Calculated properties

Crystal  Symmetry  Theory  Remark  Result
Na$_2$O$_8$P$_2$V  P2$_1$/c  r2SCAN+U  -  total spin moment per formula unit 0.50 μB
Ba$_3$Cu$_2$O$_5$  Immm  r2SCAN+U  -  net moment per formula unit 0.00 μB
Ba$_2$Cu$_{19}$Li$_{10}$  P$\bar{6}$m2  r2SCAN  -  total magnetic moment per formula unit 0.00 μB
MgMnO$_6$Te  P312  r2SCAN  not the ground state  magnetic moment 3.00 μB/formula unit